Simulation summary

triclinic NaInP in P-1 / HSE06 / Hill-averaged shear modulus G_H: 17.24 GPa / isotropic Young's modulus in the Voigt–Reuss–Hill (VRH) scheme: 44.46 GPa / ν (Hill average): 0.289 / polycrystalline longitudinal sound velocity: 3.965 km/s / transverse elastic wave velocity in the polycrystal: 2.158 km/s / Debye temperature (elastic): 244.3 K
monoclinic La6NSe3S2 in C2/m / GGA-PBEsol / ΔE_f: -1.98 eV atom⁻¹
NdCrOS2 in C2/m / r²SCAN / elastic constant C46: -1.5 GPa
triclinic Ra2Cu2VF12 in P-1 / r2SCAN+U / magnetic moment per atom: 0.00 μB/atom
corundum-type gallium(III) oxide(10-17) / r²SCAN / γ_surf: 1.49 J/m²
monoclinic Bi2TeO6 in P2_1/c, at 600 K / r²SCAN / phonon thermal conductivity (κ_ph): 1.6 W/(m K) / lattice thermal conductivity without isotope scattering: 1.6 W/(m K) / polycrystalline lattice thermal conductivity (100 nm grain size): 1.4 W/(m K) / thermal diffusivity α (lattice only): 0.66 mm²/s / ρc_v: 2.37 MJ/(m³ K) / specific-heat-weighted anharmonic phonon linewidth in percent of frequency: 5.1
orthorhombic Rb2AgSrCl5 in Cmc2_1 / r2SCAN+rVV10 / E(VB) − E(VB−1): 0.00 eV
famatinite (Cu3SbS4) / HSE06+SOC / intrinsic S_aa(300 K): -292 μV K⁻¹ / intrinsic S_aa(600 K): -104 μV K⁻¹ / intrinsic S_aa(900 K): -46 μV K⁻¹ / Seebeck tensor component S_cc at 300 K without doping: -138 μV K⁻¹ / Seebeck tensor component S_cc at 600 K without doping: 60 μV K⁻¹ / Seebeck tensor component S_cc at 900 K without doping: 134 μV K⁻¹
orthorhombic Ni2PaRuO8 in Cmmm / HSE06 / magnitude of the largest Ni magnetic moment within atomic spheres: 1.67 μB / magnitude of the largest Ru magnetic moment within atomic spheres: 0.47 μB
tetragonal MgNi4Al8 in I4/mmm / r²SCAN / K_0: 131 GPa
tetragonal ZrCuP in I4/mmm / r²SCAN / K_0: 150 GPa
rhombohedral sodium bismuth sulfide (NaBiS2) in R-3m / r²SCAN / ΔE_f: -0.88 eV atom⁻¹
monoclinic Al2TaNbO8 in Cm / r²SCAN / mean atomic volume: 11.8 Å³ per atom
tetragonal Ti2Pd9Ge in P4/mmm / r²SCAN / real part ε_1 of the complex permittivity for 633 nm light: 2.5 / ε_2 at 633 nm: 41
GdCuS2 in P21/c, (100) surface, 12.5 Å film / GGA-PBEsol / γ_surf: 1.01 J/m²
monoclinic Ca3Sc2S5 in C2/m / r2SCAN+rVV10 / magnetic moment per atom: 0.00 μB/atom